Calculated properties

formula; symmetry; system; theory; remark; result
Co2TiIn; Fm-3m; -; r²SCAN; -; maximum spin moment within an atomic sphere 1.38 μ_B
SnBaLi₂O₄; I4̄2m; -; GGA-PBEsol; -; "C33 99.39 GPa; C44 25.27 GPa; polycrystalline Poisson's ratio ν (Hill average) 0.315; v_L (polycrystal) 4.820 km s⁻¹; isotropic aggregate V_S 2.505 km s⁻¹; θ_D^el 348.1 K"
amorphous B₁₈Co₇₀Fe₁₂ alloy; -; -; r²SCAN; a learned potential made the glass; "harmonic c_V at 500 K 0.473 kJ/(kg K); harmonic c_V at 600 K 0.481 kJ/(kg K)"
Pd5CdSe; P4/mmm; -; GGA-PBEsol; -; bulk resistivity at room temperature 21.1 micro-ohm cm
Rb3KAu2Sb2; Pm; -; r²SCAN+rVV10; -; "average Bader volume of Rb 30.5 Å³; average Bader volume of K 24.6 Å³; average Bader volume of Au 36.4 Å³; average Bader volume of Sb 48.1 Å³"
Zn₅TeSe₄; I4̄m2; p-type carriers; r²SCAN + SOC; -; "S (300 K, doping 1e+18 cm⁻³) 417 μV K⁻¹; S (300 K, doping 1e+19 cm⁻³) 234 μV K⁻¹; S (300 K, doping 1e+20 cm⁻³) 114 μV K⁻¹; S (300 K, doping 1e+21 cm⁻³) 64 μV K⁻¹"
La6RhIr2Au; R3; -; r²SCAN; -; "interband imaginary permittivity ε″ at 0.5 eV 67; interband imaginary permittivity ε″ at 0.75 eV 43; interband imaginary permittivity ε″ at 1 eV 34; interband imaginary permittivity ε″ at 1.25 eV 27; interband imaginary permittivity ε″ at 1.5 eV 20; interband imaginary permittivity ε″ at 2 eV 13"
Ag₂CuAu₃; C2/m; uniaxial [010] strain of +3%; GGA-PBEsol; without LO-TO splitting; maximum zone-center phonon frequency (no LO-TO splitting) 180 cm⁻¹
C₈H₉F₈N₄NiP; C2/c; -; r²SCAN+rVV10 shifted to the HSE06 gap; -; "long-wavelength refractive index 1.67; ε_inf 2.78; refractive index at a wavelength of 589 nm 1.70; optical birefringence (λ → ∞) 0.128; birefringence at a wavelength of 589 nm 0.138; V_d 30"
Co₂Sc; Fd3̄m; -; LAK; -; net spin moment 0.87 μB/atom
Ti₂Pr₂O₅S₂; I4/mmm; p-type carriers; HSE; -; "S (300 K, doping 1e+18 cm⁻³) 558 μV K⁻¹; S (300 K, doping 1e+19 cm⁻³) 360 μV K⁻¹; S (300 K, doping 1e+20 cm⁻³) 163 μV K⁻¹; S (300 K, doping 1e+21 cm⁻³) 41 μV K⁻¹"
K2Ti2Sn2O7; P-3m1; -; r²SCAN; -; "average Bader volume of K 20.1 Å³; average Bader volume of Ti 8.5 Å³; average Bader volume of Sn 28.3 Å³; average Bader volume of O 17.6 Å³"